First-principles data

AgOF (C2/m, No. 12); PBEsol; unit cell volume: 170.9 Å³; number of atoms in the cell: 12
Cd4ZnS3Se2 (Cm); r2SCAN; unit cell volume: 507.3 Å³; number of formula units Z: 2
C3H10N9NaO5 (Pc, No. 7); r²SCAN+rVV10; unit cell volume (56 atoms): 511.3 Å³; volume per atom: 9.130 Å³
PbAl2TiO6 (I-42m); PBE; unit cell volume: 208.9 Å³; number of formula units Z: 2
Na5Fe3O8 (P2/m, No. 10); r²SCAN+U; unit cell volume (16 atoms): 171.4 Å³; volume per atom: 10.71 Å³
Sr3Al3Si2 (Cmcm, No. 63); r2SCAN; unit cell volume (Z = 4): 857.9 Å³
MgPuI4 (P2/m, No. 10); r²SCAN+rVV10; unit cell volume: 225.7 Å³; number of formula units Z: 1
Ca2La4Sn2AsN (I4/mmm); MS0; unit cell volume (20 atoms): 596.3 Å³
ordered Cs0.5Rb0.5CdBr3 (Fm-3m, No. 225); PBE+D3(BJ); unit cell volume: 1349 Å³; number of atoms in the cell: 40
Na5CuO2Te (P4/mmm); HSE06; unit cell volume (Z = 1): 186.9 Å³
germanium(IV) nitride (I-43d, No. 220); PBEsol; unit cell volume: 316.0 Å³; number of formula units Z: 4
SrSb2 (P21/m); PET-OMat-S (machine-learned potential); unit cell volume: 195.1 Å³; number of atoms in the cell: 6